* ZrNiH3 (No. 63): DFT-r2SCAN enthalpy of formation -0.5 eV/atom